Crystal	Symmetry	Method	Unit cell volume (16 atoms) [Å³]	Volume per atom [Å³]
orthorhombic ordered Hg0.5Zn0.5Se	Pna21, #33	r2SCAN	413.9	25.87